Calculated properties

tetragonal Sc3Ti3Ru2Al4 [I4/mmm, no. 139], +6.75% [100]/[001] shear strain by DFT-HSE06 => calculated bandgap 0.00 eV
monoclinic ordered AgBSe0.5Te1.5 [C2, no. 5] by mBEEF => calculated bandgap 1.47 eV
monoclinic YSc5N6 [C2/m, no. 12] by DFT-HSE06 => calculated bandgap 0.95 eV
hexagonal strontium nickelate [P63/mmc, no. 194], uniaxially strained by +1.5% along [1-100] by r2SCAN+rVV10 => calculated bandgap 1.66 eV
rhombohedral CaGa2P2 [R-3m, no. 166] by HSE06+D3 => calculated bandgap 0.61 eV
orthorhombic SrCo(AsO4)(OH) [P212121, no. 19] by r2SCAN+U => calculated bandgap 3.14 eV
double perovskite Ca2ScOsO6 by DFT-HSE06 => calculated bandgap 2.11 eV
triclinic C16H14Cl3N3O [P-1, no. 2] by DFT-HSE06 => calculated bandgap 2.91 eV
magnesium oxide by DFT-HSE06 => calculated bandgap 6.54 eV [lab value: band gap 8.0 eV (probably optical gap)]
rhombohedral ordered In0.375Ga0.625P0.25As0.75 [R3m, no. 160], (0001) in-plane biaxial strain of +0.8% by GW (G0W0 from r2SCAN) => calculated bandgap 0.75 eV
tetragonal YPuO2Te [I4mm, no. 107] by DFT-HSE06 => calculated bandgap 1.91 eV
rhombohedral ordered Cd0.25Zn0.75Se0.75Te0.25 [R3m, no. 160] by DFT-HSE06 => calculated bandgap 1.44 eV